Simulation summary

Hf3Si2 on H-terminated diamond(001); r2SCAN with HSE06 band edges (remark: this method failed its lab check); φBn 4.87 eV; φBp 0.43 eV
NbWMo2Se8 in Imm2, neutral Mo-on-Se antisite (site 4 of 4), 24-atom cell, from the pure elements; hybrid DFT (HSE06) (remark: doubtful: it includes the strain energy of another functional's geometry); formation enthalpy 3.74 eV
Co5CuS8 in F-43m, cubic; DFT (r2SCAN); C11 192 GPa; C12 77.9 GPa; C44 56.1 GPa
ZrGeTe4 in Cmc21, orthorhombic, tellurium vacancy, Wyckoff position 4a at (0, 0.48, 0.47), chemical potentials most favourable to the defect; r2SCAN+rVV10 with HSE06 band edges (remark: further charges may be stable); defect formation energy with EF halfway between the VBM and CBM 0.48 eV